Task: estimate the LDA result for CdHgZn2S4 in Cm.
Answer: unit cell volume 343.4 Å³ and number of atoms in the cell 16

Q: What does PET-OMAD-S (machine-learned potential) give for LaTiSi3 in P6_3/mmc?
A: The unit cell volume is 184.9 Å³ and the number of formula units Z is 2.

Q: What does PW91 give for CaPbTi2O5S in Amm2?
A: The unit cell volume (20 atoms) is 302.7 Å³.

Q: What does HSE06 give for TaIrRuAl in R3m?
A: The unit cell volume (hexagonal axes) is 176.3 Å³ and the number of formula units Z is 3.

Task: estimate the HSE06 result for TaAu3 in Fm-3m.
Answer: unit cell volume (Z = 4) 275.6 Å³

Q: What does PBEsol give for YMnSi in P4/nmm?
A: The unit cell volume (6 atoms) is 106.4 Å³ and the volume per atom is 17.74 Å³.

Task: estimate the PBEsol result for BeCuGaTe3 in Cm.
Answer: unit cell volume (Z = 2) 300.9 Å³

Task: estimate the r2SCAN result for Sr3Zn2As4 in C2/m.
Answer: unit cell volume 449.3 Å³, number of formula units Z 2 and volume per atom 24.96 Å³

Q: What does PET-OMAD-S+D3(BJ) (machine-learned potential) give for Ga5P2As3 in Imm2?
A: The unit cell volume (20 atoms) is 419.1 Å³ and the volume per atom is 20.96 Å³.

Q: What does r2SCAN give for MgCd2ZnO4 in Pm?
A: The unit cell volume (8 atoms) is 111.0 Å³.

Q: What does PET-OMAD-S (machine-learned potential) give for In4GaSb2As3 in Cm?
A: The unit cell volume (20 atoms) is 589.4 Å³.

Q: What does PBE give for zinc-blende GaP in F-43m?
A: The unit cell volume is 166.9 Å³ and the number of formula units Z is 4.